Formula & Symmetry & Theory & Result \\
\hline
BAl4PSb4 & Cm & MACE-MPA-0 (machine-learned potential) & unit cell volume (20 atoms) 510.3 Å³ \\
PdMnO2 & No. 166 & PET-OMat-S (machine-learned potential) & unit cell volume (hexagonal axes) 147.6 Å³; number of formula units Z 3; volume per atom 12.30 Å³ \\